{"formula": "cubic TiMo2Al", "sg": "F-43m", "xc": "EAM (force field)", "unit cell volume (Z = 4) [Å³]": 271.4}